First-principles data

HgZnSTe (I212121) by Stillinger-Weber (force field) → lowest ω_opt(Γ) (< 0 if imaginary) 72.51 cm^-1
tetragonal Au3Mn (#139) by DFT-r2SCAN → mean net atomic charge of Mn from Bader analysis 1.08 e, mean net atomic charge of Au from Bader analysis -0.36 e
monoclinic Ba6PI3Br2 (#12) by r2SCAN+rVV10 → DOS at the Fermi level 0.50 per eV per atom
Ba2AgRhO6 (I4/m) by DFT-r2SCAN → net spin moment 0.33 μB per atom
hexagonal RhSc6Te2 (#189) by DFT-r2SCAN → wavelength of the reflectance dip 480 nm, reflectance at the dip 37 %
triclinic C19H15N3O (#2) by r2SCAN+rVV10 shifted to the HSE06 gap → RI at 589 nm (vibration direction 6° from a) 1.65, n (λ = 589 nm, E at 48° to c) 1.90, refractive index at 589 nm in a direction 42° from the b axis 1.93
sederholmite (NiSe) by r2SCAN shifted to the HSE06 gap → refractive index n (λ → ∞) 4.06, high-frequency relative permittivity 16.5, RI at 589 nm 5.69, zero-frequency electronic birefringence Δn(0) 0.009, birefringence at a wavelength of 589 nm 0.131, direct absorption onset at α = 1 μm⁻¹ 1.77 eV
monoclinic Sc2Se2S (#12), interstitial Se, in the growth limit that most favours this defect by r2SCAN with HSE06 band edges → ΔHf (EF = E_VBM + Eg/2) 1.64 eV